DFT results

1. amorphous Se₅₀Te₃₇Ge₁₃: r2SCAN+rVV10 (remark: a learned potential made the glass) vibrational entropy at 300 K 5.46 k_B per atom, zero-point energy 22.8 meV/atom
2. rhombohedral ordered Ga₀.₅Al₀.₅Sb (space group R3m): r2SCAN+rVV10 isochoric heat capacity (50 K) 16.6 J/(mol K), isochoric heat capacity (100 K) 30.8 J/(mol K), isochoric heat capacity (200 K) 42.8 J/(mol K), isochoric heat capacity (298 K) 46.4 J/(mol K), isochoric heat capacity (600 K) 49.0 J/(mol K), isochoric heat capacity (1000 K) 49.6 J/(mol K)